DFT results

Fr2YbF6 (space group P-62m) by r²SCAN => field gradient Vzz (Fr) 23.0 ×10²¹ V/m², field gradient's asymmetry (Fr) 0.08
EuSi(PO4)2 (space group C2/m) by r²SCAN => field gradient Vzz (Eu) -14.5 ×10²¹ V/m², field gradient's asymmetry (Eu) 0.16, quadrupole coupling size (Eu) 318 MHz, highest NQR line (Eu) 94.8 MHz, field gradient Vzz (Si) -1.76 ×10²¹ V/m², field gradient's asymmetry (Si) 0.29
ZnGa4As4S (space group R3m) by r²SCAN => field gradient Vzz (Zn) -4.10 ×10²¹ V/m², field gradient's asymmetry (Zn) 0.00, quadrupole coupling size (Zn) 12.1 MHz, highest NQR line (Zn) 3.63 MHz, field gradient Vzz (S) 2.98 ×10²¹ V/m², field gradient's asymmetry (S) 0.00
Nb6VPd (space group I4/mmm) by r²SCAN => field gradient Vzz (V) -6.45 ×10²¹ V/m², field gradient's asymmetry (V) 0.04, quadrupole coupling size (V) 8.11 MHz, highest NQR line (V) 1.74 MHz, field gradient Vzz (Pd) -1.49 ×10²¹ V/m², field gradient's asymmetry (Pd) 0.04
Cu2GaSnTe4 (space group I-42m) by r2SCAN+rVV10 => field gradient Vzz (Cu) -0.14 ×10²¹ V/m², field gradient's asymmetry (Cu) 0.00, quadrupole coupling size (Cu) 0.760 MHz, highest NQR line (Cu) 0.380 MHz, field gradient Vzz (Ga) -2.13 ×10²¹ V/m², field gradient's asymmetry (Ga) 0.00
Na2Cr2SnS6 (space group C2/m) by r²SCAN => field gradient Vzz (Na) -0.41 ×10²¹ V/m², field gradient's asymmetry (Na) 0.13, quadrupole coupling size (Na) 1.04 MHz, highest NQR line (Na) 0.523 MHz, field gradient Vzz (Cr) 0.41 ×10²¹ V/m², field gradient's asymmetry (Cr) 0.23
CrFe4Al3 (space group P4/mmm) by r²SCAN => field gradient Vzz (Cr) 0.76 ×10²¹ V/m², field gradient's asymmetry (Cr) 0.00, quadrupole coupling size (Cr) 2.75 MHz, highest NQR line (Cr) 1.37 MHz
C8H5CoKO5 (space group C2/c) by r2SCAN+rVV10 => field gradient Vzz (K) -2.97 ×10²¹ V/m², field gradient's asymmetry (K) 0.60, quadrupole coupling size (K) 4.33 MHz, highest NQR line (K) 2.29 MHz
Zr2FeP (space group P21/m) by r²SCAN => field gradient Vzz (Fe) 4.39 ×10²¹ V/m², field gradient's asymmetry (Fe) 0.46, field gradient Vzz (P) -0.71 ×10²¹ V/m², field gradient's asymmetry (P) 0.73
Cs2AgCuCl4 (space group Fddd) by r2SCAN+rVV10 => field gradient Vzz (Cu) 1.57 ×10²¹ V/m², field gradient's asymmetry (Cu) 0.40, quadrupole coupling size (Cu) 8.37 MHz, highest NQR line (Cu) 4.29 MHz, field gradient Vzz (Cl) 6.51 ×10²¹ V/m², field gradient's asymmetry (Cl) 0.98
Y4Ir3Ga16 (space group P4/mmm) by r²SCAN => field gradient Vzz (Y) 2.39 ×10²¹ V/m², field gradient's asymmetry (Y) 0.76
RbSnF3 (space group Pmmn) by r2SCAN+rVV10 => field gradient Vzz (Rb) 3.19 ×10²¹ V/m², field gradient's asymmetry (Rb) 0.62, quadrupole coupling size (Rb) 10.3 MHz, highest NQR line (Rb) 5.47 MHz, field gradient Vzz (Sn) -27.5 ×10²¹ V/m², field gradient's asymmetry (Sn) 0.16
Rh2GaSi (space group P4/mmm) by r²SCAN => field gradient Vzz (Si) -1.17 ×10²¹ V/m², field gradient's asymmetry (Si) 0.00
Cs2TlAg3Cl6 (space group P4/mmm) by r2SCAN+rVV10 => field gradient Vzz (Cs) 4.52 ×10²¹ V/m², field gradient's asymmetry (Cs) 0.00, quadrupole coupling size (Cs) 0.375 MHz, highest NQR line (Cs) 0.080 MHz, field gradient Vzz (Tl) -0.44 ×10²¹ V/m², field gradient's asymmetry (Tl) 0.00
Cd(NH3)2I2 (space group C2/m) by r2SCAN+rVV10 => field gradient Vzz (I) -16.2 ×10²¹ V/m², field gradient's asymmetry (I) 0.21, quadrupole coupling size (I) 270 MHz, highest NQR line (I) 80.2 MHz
V3SiC2 (space group P63/mmc) by r²SCAN => field gradient Vzz (Si) -7.34 ×10²¹ V/m², field gradient's asymmetry (Si) 0.00, field gradient Vzz (C) 0.10 ×10²¹ V/m², field gradient's asymmetry (C) 0.00
C13H9NO6 (space group P-1) by r2SCAN+rVV10 => field gradient Vzz (N) -2.39 ×10²¹ V/m², field gradient's asymmetry (N) 0.11, quadrupole coupling size (N) 1.18 MHz, highest NQR line (N) 0.920 MHz
Ta4Rh3Pd9 (space group P-6m2) by r²SCAN => field gradient Vzz (Rh) -3.26 ×10²¹ V/m², field gradient's asymmetry (Rh) 0.97
SrAgAlGe2 (space group I-4m2) by r²SCAN => field gradient Vzz (Al) -1.07 ×10²¹ V/m², field gradient's asymmetry (Al) 0.00, quadrupole coupling size (Al) 3.80 MHz, highest NQR line (Al) 1.14 MHz, field gradient Vzz (Ge) 8.69 ×10²¹ V/m², field gradient's asymmetry (Ge) 0.58
Sc2Fe6Ge3 (space group P-62m) by r²SCAN => field gradient Vzz (Sc) 1.04 ×10²¹ V/m², field gradient's asymmetry (Sc) 0.53, quadrupole coupling size (Sc) 5.54 MHz, highest NQR line (Sc) 1.15 MHz, field gradient Vzz (Ge) 5.43 ×10²¹ V/m², field gradient's asymmetry (Ge) 0.33
Co3Se8 (space group R-3) by r²SCAN => field gradient Vzz (Co) 2.85 ×10²¹ V/m², field gradient's asymmetry (Co) 0.95, quadrupole coupling size (Co) 29.0 MHz, highest NQR line (Co) 5.61 MHz
FrAs2S4 (space group P-1) by r2SCAN+rVV10 => field gradient Vzz (Fr) -12.2 ×10²¹ V/m², field gradient's asymmetry (Fr) 0.69
Ni3Cu2Zn2 (space group C2/m) by r²SCAN => field gradient Vzz (Cu) -1.64 ×10²¹ V/m², field gradient's asymmetry (Cu) 0.99, quadrupole coupling size (Cu) 8.74 MHz, highest NQR line (Cu) 5.03 MHz, field gradient Vzz (Zn) -1.52 ×10²¹ V/m², field gradient's asymmetry (Zn) 0.82
SrRuIrSi2 (space group I-4m2) by r²SCAN => field gradient Vzz (Sr) -7.49 ×10²¹ V/m², field gradient's asymmetry (Sr) 0.00, quadrupole coupling size (Sr) 55.2 MHz, highest NQR line (Sr) 9.20 MHz, field gradient's asymmetry (Ru) 0.00
cerium fluorosulfide (space group P4/nmm) by r²SCAN => field gradient Vzz (S) -2.37 ×10²¹ V/m², field gradient's asymmetry (S) 0.09, quadrupole coupling size (S) 3.98 MHz, highest NQR line (S) 1.99 MHz, field gradient Vzz (F) 1.19 ×10²¹ V/m², field gradient's asymmetry (F) 0.46
La2AlN3 (space group C2/c) by r²SCAN => field gradient Vzz (Al) 0.83 ×10²¹ V/m², field gradient's asymmetry (Al) 0.69, quadrupole coupling size (Al) 2.95 MHz, highest NQR line (Al) 0.821 MHz
Cs2GeSe4 (space group C2/m) by r2SCAN+rVV10 => field gradient Vzz (Ge) -8.40 ×10²¹ V/m², field gradient's asymmetry (Ge) 0.31, quadrupole coupling size (Ge) 39.8 MHz, highest NQR line (Ge) 6.58 MHz
Pb2BiF11 (space group Ibam) by r²SCAN => field gradient Vzz (Pb) -11.1 ×10²¹ V/m², field gradient's asymmetry (Pb) 0.68, field gradient Vzz (Bi) 7.38 ×10²¹ V/m², field gradient's asymmetry (Bi) 0.41, quadrupole coupling size (Bi) 75.3 MHz, highest NQR line (Bi) 12.4 MHz
TaMoO4 (space group I41md) by r2SCAN+U => field gradient Vzz (Ta) -15.9 ×10²¹ V/m², field gradient's asymmetry (Ta) 0.01, quadrupole coupling size (Ta) 1220 MHz, highest NQR line (Ta) 261 MHz, field gradient Vzz (Mo) -13.2 ×10²¹ V/m², field gradient's asymmetry (Mo) 0.36
Zr4TiCu (space group P4/mmm) by r²SCAN => field gradient Vzz (Ti) 1.18 ×10²¹ V/m², field gradient's asymmetry (Ti) 0.00, quadrupole coupling size (Ti) 7.04 MHz, highest NQR line (Ti) 1.51 MHz, field gradient Vzz (Cu) -3.13 ×10²¹ V/m², field gradient's asymmetry (Cu) 0.00
ZrNiB4 (space group Pbam) by r²SCAN => field gradient Vzz (Zr) -1.35 ×10²¹ V/m², field gradient's asymmetry (Zr) 0.62, quadrupole coupling size (Zr) 5.75 MHz, highest NQR line (Zr) 1.62 MHz, field gradient Vzz (Ni) 3.44 ×10²¹ V/m², field gradient's asymmetry (Ni) 0.22
Gd2Fe17N3 (space group R-3m) by r²SCAN => field gradient Vzz (Gd) 12.7 ×10²¹ V/m², field gradient's asymmetry (Gd) 0.00, quadrupole coupling size (Gd) 390 MHz, highest NQR line (Gd) 195 MHz, field gradient Vzz (N) -1.94 ×10²¹ V/m², field gradient's asymmetry (N) 0.07